Computed values

Sc3GaS6 (R3)
functional: DFT-r2SCAN
magnetic moment: 0.00 μB per formula unit

rhombohedral AuBO3 (R-3)
functional: r²SCAN+rVV10
magnetic moment: 0.00 μB per formula unit

half-Heusler MnPtSb
functional: DFT-PBEsol
total magnetic moment per formula unit: 4.05 μB

In3GaO6 (R-3)
functional: HSEsol
total magnetic moment: 0.00 μB per formula unit